| Crystal | Space group | Functional | Result |
|---|---|---|---|
| Nd2O2Te | I4/mmm | GGA-PBEsol | unit-cell volume (10 atoms) 197.8 Å³ |
| CsLaS$_2$ | R$\bar{3}$m | r2SCAN+rVV10 | unit-cell volume (hexagonal axes) 387.5 Å³; number of formula units Z 3 |